Computed values

According to PBE0, Si replacing Ga neighboring an interstitial F atom in Ga1 In1 O4 Zn1 (space group P2/m) (an ordered alloy) (remark: Si_Ga–F_i(+2) can rearrange into a lower defect; Si_Ga–F_i can rearrange into a lower defect; the host may rearrange around Si_Ga–F_i(+2)) has a transition level above valence band (+2/+1) of 0.52 eV. According to HSE, an interstitial Pt atom in amorphous HfO2 (mean over sites) (remark: this method failed its lab check; a learned potential made the glass) has a transition level above valence band (+4/+3) of 1.22 eV, a transition level below conduction band (+4/+3) of 4.40 eV, a transition level above valence band (+3/+2) of 1.15 eV, a transition level below conduction band (+3/+2) of 4.46 eV, a transition level above valence band (+2/+1) of 2.90 eV and a transition level below conduction band (+2/+1) of 2.71 eV.